First-principles data

crystal & symmetry & method & result \\
\hline
trigonal Hf$_2$Te$_3$Se & P$\bar{3}$m1 & r2SCAN+rVV10 & energy above hull 11 meV/atom; cohesive energy 5.04 eV/atom; states at Fermi level 0.07 per eV per atom; unenhanced Sommerfeld coefficient 1.02 mJ/(mol K²); density 7.64 g/cm³; formation energy with spin-orbit coupling -1.109 eV/atom \\
cubic Sr$_2$TaNbO$_6$ & Fm$\bar{3}$m & r2SCAN & energy above hull 47 meV/atom; cohesive energy 6.62 eV/atom; states at Fermi level 0.24 per eV per atom; unenhanced Sommerfeld coefficient 5.6 mJ/(mol K²); density 6.88 g/cm³; formation energy with spin-orbit coupling -3.114 eV/atom \\
orthorhombic Ca$_2$Zn$_3$ & Immm & r2SCAN & energy above hull 4 meV/atom; cohesive energy 2.00 eV/atom; states at Fermi level 0.55 per eV per atom; unenhanced Sommerfeld coefficient 6.45 mJ/(mol K²); density 4.10 g/cm³ \\
hexagonal Nb$_4$GaC$_2$As & P$\bar{6}$m2 & r2SCAN & energy above hull 18 meV/atom; cohesive energy 6.50 eV/atom; states at Fermi level 0.33 per eV per atom; unenhanced Sommerfeld coefficient 6.24 mJ/(mol K²); density 7.77 g/cm³ \\